First-principles data

[r2SCAN+rVV10] Hf₀.₂₅Mo₀.₇₅Se₂ [R3m, rhombohedral], chemically disordered alloy: formation energy from the elements = -0.84 eV/atom
[r²SCAN] CoFePt₂ [Cmmm, orthorhombic]: fractional change in magnetic moment per fractional change in volume = 0.38, bulk modulus B = 222 GPa
[r2SCAN+U] Br₆NaRb₂U [P2₁/c, monoclinic]: computed band-gap energy = 2.63 eV
[r2SCAN+rVV10] C25H28O4 [P1]: electron mass 2° off the a-axis = 4.3 m₀, electron effective mass me* at 10° to [011̄] = 46 m₀
[r2SCAN+rVV10] Cs4Sb2O5 [Cm]: Ps = 4.3 μC cm⁻², switching energy barrier ΔE (upper limit) = 3.7 meV/atom, upper bound to the double-well depth of the polar distortion = 3.7 meV/atom, intrinsic coercive field Ec (upper bound) = 8.0 MV/cm, excess energy of the non-polar reference phase over the polar crystal = 3.7 meV/atom
[r²SCAN] YTi6Ge4 [R-3m] (remark: metallic, and in good metals electrons carry most of the heat): ratio of bulk modulus to shear modulus = 1.75, P-wave velocity VP = 5.94 km s⁻¹, transverse wave speed cT = 3.38 km s⁻¹, average sound velocity = 3.76 km s⁻¹, θD = 431 K, glass limit of κ_lat = 1.1 W/(m K)
[r2SCAN+rVV10] AgBiO2 [P21/m]: elastic tensor component C11 = 97.4 GPa, elastic tensor component C12 = 41.8 GPa, elastic tensor component C13 = 29.2 GPa, elastic tensor component C22 = 109 GPa, elastic tensor component C23 = 38.9 GPa, elastic tensor component C33 = 70.6 GPa
[HSE] La₂NiPb₂Pd [P6̄m2, hexagonal] (remark: without LO-TO splitting): top zone-centre optical mode = 156 cm⁻¹
[r2SCAN+U] MgMoO₆Y₂ [Pmmn, orthorhombic]: atomic volume = 13.2 Å^3/atom
[r2SCAN+rVV10] Ag₂HgS₂Se₂Sn [Fmm2, orthorhombic]: 400–700 nm absorption cross section per volume of a sphere in water in the small-particle limit = 8.4 μm²/μm³, 700–1350 nm absorption cross section per volume of a sphere in water in the small-particle limit = 2.9 μm²/μm³
[HSE] bixbyite In2O3 [Ia-3], Hf on In's site next to a vacancy of In: complex binding energy (Fermi level at the conduction band minimum, positive if bound) = 1.50 eV, complex binding energy (neutral pair from neutral constituents, positive if bound) = 1.24 eV
[HSE] AuLuSn [F4̄3m, cubic]: computed band-gap energy = 0.13 eV
[GGA-PBEsol] Ca₃KN₁₂ [P6/mmm, hexagonal]: minimum directional plasma frequency = 2.00 eV, largest principal plasma frequency = 2.32 eV, Fermi velocity (RMS average) = 2.21 10⁵ m/s, product of bulk resistivity and electron mean free path = 24.9 10⁻¹⁶ Ω m², best-axis resistivity scaling figure of merit ρ0 × λ = 24.3 10⁻¹⁶ Ω m², ρ × λ (worst-case axis) = 25.2 10⁻¹⁶ Ω m²
[r²SCAN] BaNi9As5 [P63/mmc]: width of the photon-energy range with hyperbolic dispersion = 0.00 eV, ⟨ε2^inter⟩ (800–2500 nm) = 28
[r²SCAN] Rb2La2IrO7 [R-3c]: SOC-corrected cohesive energy = 5.27 eV/atom
[r2SCAN+rVV10 with HSE06 band edges] AlSb(110)/YNiSb(110) heterojunction: hole barrier from AlSb into YNiSb = -0.83 eV, electron barrier from YNiSb into AlSb = 0.33 eV
[r²SCAN] AlCMn₂ [P6₃/mmc, hexagonal]: reflectivity for light of wavelength 450 nm = 45 %, reflectivity for light of wavelength 550 nm = 54 %, reflectivity for light of wavelength 633 nm = 52 %, reflectivity for light of wavelength 650 nm = 50 %
[G0W0@r2SCAN] O₁₁SrTa₄ [P6₃22, hexagonal]: computed minimum direct gap minus fundamental gap from G0W0, excluding exciton binding = 0.12 eV
[r2SCAN + SOC] CoFe₅Ta₆ [Immm, orthorhombic]: orbital magnetic moment of cobalt with spins along c = 0.089 μB, Co orbital magnetic moment (spin quantization axis along b) = 0.088 μB
[r²SCAN] Cd₂HgMgSSe₃ [Pm, monoclinic]: lowest optical phonon frequency at Γ (imaginary shown as negative) = 24.09 cm⁻¹
[r²SCAN] La4RhGa12 [Im-3m]: imaginary part of the interband dielectric function at 3 eV = 13, imaginary part of the interband dielectric function at 5 eV = 8.8
[r2SCAN+rVV10] Cl₆PuTh [R3̄, rhombohedral]: 300 K effective density of valence-band states NV = 6.4e+20 cm^-3, energy offset ΔE to the next same-spin valence band = 0.00 eV
[r2SCAN+rVV10] P63mc CdS(11-20) on P-1 Te3SeO8(001): interfacial work of separation = 0.232 J/m^2, minimum distance across the interface d_min = 2.41 Å, interfacial dipole = 0.715 eV
[AM05] ZnAl2O4 spinel [Fd-3m]: elastic stiffness coefficient c33 = 288 GPa, elastic stiffness coefficient c44 = 140 GPa, elastic stiffness coefficient c66 = 140 GPa [observed: C44 = 139 GPa (spinel, single crystal, 298 K, Brillouin scattering)]
[r²SCAN] Ti₂WZr [P4/mmm, tetragonal]: Ti NQCC (absolute value) = 10.3 MHz, highest Ti NQR frequency = 2.20 MHz, principal EFG component Vzz at the W site = 19.7 ×10²¹ V/m², quadrupole asymmetry parameter for tungsten = 0.00
[HSE] hexagonal tungsten disilicide(101̄1) surface [P6₂22, hexagonal], terminated by 2 Si over Si, from the bulk band edges: E_vac − E_CBM = 4.26 eV
[r2SCAN+rVV10] LiH2F3 [Pnma]: energy above hull (E_hull) = 0.0 meV/atom, cohesive energy = 3.72 eV/atom, crystallographic density Dx = 2.30 g/cm^3
[HSE] Fr₂I₆Mn [Fm3̄m, cubic]: largest magnitude of the magnetisation integrated over one Mn-centred atomic sphere = 4.12 μB, largest magnitude of the magnetisation integrated over one I-centred atomic sphere = 0.14 μB
[HSE] t-zirconia, O-site As (remark: further charges may be stable): (+/−) charge transition level above the VBM = 3.69 eV, (+/−) charge transition level below the CBM = 2.03 eV
[r²SCAN] MgIn2S4 [Fd-3m]: phonon cut-off frequency ν_max = 386 cm⁻¹, highest LO phonon frequency at Γ = 376 cm⁻¹, phonon band centre = 206 cm⁻¹, Debye temperature from the mean phonon frequency = 396 K, width of the largest phonon bandgap = 38 cm⁻¹, zero-point vibrational energy (ZPVE) = 38.4 meV/atom
[optB88-vdW] Cr₂InLuO₈ [P3̄m1, trigonal] (remark: without LO-TO splitting): top zone-centre optical mode = 993 cm⁻¹
[r2SCAN+rVV10 with HSE06 band edges] SnS(100)/GeSe(100) heterojunction: hole barrier from SnS into GeSe = 0.176 eV, electron barrier from GeSe into SnS = 0.0735 eV